CsMnSn$_2$Cl$_8$ in P-1 by r2SCAN+U+rVV10 => formation enthalpy -1.39 eV per atom
Cs$_2$NbF$_4$ in I4/mmm by r2SCAN+D3(BJ) => formation enthalpy -2.51 eV per atom